Calculated properties

Compound; Space group; Method; Result
Ga2In2As3N; Fmm2; SevenNet-0 (machine-learned potential); volume of the conventional unit cell (Z = 4) 740.1 Å³
SrSn2Te3; P-3m1; rev-vdW-DF2; "volume of the conventional unit cell 210.3 Å³; number of atoms in the cell 6"
CsRbGd2Se4; P2/m; HISS; "volume of the conventional unit cell 258.4 Å³; number of formula units Z 1; volume per atom 32.30 Å³"
Ni3Ag7; C2/m; r²SCAN; volume of the conventional unit cell (20 atoms) 303.9 Å³
ruthenium iridium oxide Ru2IrO6; P-3m1; PBEsol; volume of the conventional unit cell (9 atoms) 83.78 Å³
Zr-Ir-Ga compound Zr3IrGa5; P-62m; r²SCAN+SOC; "volume of the conventional unit cell (Z = 1) 156.0 Å³; volume per atom 17.33 Å³"
Ti-Ta-W-Mo compound TiTaWMo; Pm; PET-OMat-S (machine-learned potential); "volume of the conventional unit cell 66.32 Å³; number of formula units Z 1"
lithium gallium nitride Li3Ga3N4; R3m; r²SCAN; volume of the conventional unit cell (hexagonal axes, Z = 3) 299.1 Å³
RbGeH2; C2; r²SCAN+SOC; volume of the conventional unit cell (16 atoms) 395.9 Å³
Lu-Sn compound LuSn2; Cmcm; r²SCAN; "volume of the conventional unit cell 299.9 Å³; number of formula units Z 4; volume per atom 24.99 Å³"
gallium hafnium selenide GaHfSe3; R-3; r²SCAN+rVV10; volume of the conventional unit cell (hexagonal axes, 30 atoms) 739.2 Å³
Ti2Rh; I4/mmm; PET-OMAD-S (machine-learned potential); volume of the conventional unit cell (6 atoms) 88.97 Å³
rubidium mercury fluoride RbHgF5; C2/m; r²SCAN; "volume of the conventional unit cell 508.8 Å³; number of atoms in the cell 28; volume per atom 18.17 Å³"
YAc3Te6; R-3c; r²SCAN+rVV10; "volume of the conventional unit cell (hexagonal axes) 2140 Å³; number of atoms in the cell 60"
SnPbRbCsCl6; P2/m; PBEsol; volume of the conventional unit cell (Z = 1) 331.2 Å³
Ni-Ru compound NiRu; P4/mmm; SevenNet-l3i5 (machine-learned potential); "volume of the conventional unit cell 24.68 Å³; number of formula units Z 1"
zirconium gallium antimonide Zr2GaSb3; P-4m2; HSE06; "volume of the conventional unit cell 133.4 Å³; number of atoms in the cell 6"
lanthanum mercury tin phosphide LaHgSn2P2; P-3m1; r²SCAN; "volume of the conventional unit cell 159.9 Å³; number of atoms in the cell 6"
cobalt telluride Co5Te6; R-3; PET-OMat-S (machine-learned potential); "volume of the conventional unit cell (hexagonal axes) 626.4 Å³; number of formula units Z 3"
Cs2HgBiF6; Fm-3m; PET-MAD-S 1.6 (machine-learned potential); "volume of the conventional unit cell (Z = 4) 896.0 Å³; volume per atom 22.40 Å³"
gallium aluminum oxide GaAlO3; Pm-3m; r²SCAN; volume of the conventional unit cell (5 atoms) 47.56 Å³
Li2SbF5; Cm; r²SCAN; volume of the conventional unit cell (16 atoms) 220.2 Å³
molybdenum tungsten sulfide MoW2S9; Cmmm; PBE; volume of the conventional unit cell (Z = 2) 673.0 Å³
platinum nickel aluminum germanide Pt2Ni4Al3Ge3; I4/mmm; MS-B86bl; "volume of the conventional unit cell 311.9 Å³; number of formula units Z 2"
rutile (TiO2); -; SevenNet-0 (machine-learned potential); "volume of the conventional unit cell 64.21 Å³; number of atoms in the cell 6"
copper iron oxide Cu2Fe3O5; C2/m; r²SCAN+U; volume of the conventional unit cell (20 atoms) 223.4 Å³
Ni-Ag-Al compound Ni2AgAl3; P3m1; HSE06; "volume of the conventional unit cell 83.76 Å³; number of formula units Z 1"
Cu2ZnI2Cl2; Cmm2; PET-OMat-S+D3(BJ) (machine-learned potential); volume of the conventional unit cell (14 atoms) 354.4 Å³
InBiS2; C2/m; SevenNet-l3i5 (machine-learned potential); "volume of the conventional unit cell 425.1 Å³; number of atoms in the cell 16; volume per atom 26.57 Å³"
Ta2NbW5; Fmmm; PET-OMAD-S (machine-learned potential); "volume of the conventional unit cell 522.0 Å³; number of formula units Z 4; volume per atom 16.31 Å³"
Cu-Ni-Al compound Cu2NiAl3; P4/mmm; PET-OMat-S (machine-learned potential); volume of the conventional unit cell (Z = 1) 76.58 Å³
Li6BeZrF12; I41/amd; r²SCAN; "volume of the conventional unit cell (Z = 4) 787.2 Å³; volume per atom 9.840 Å³"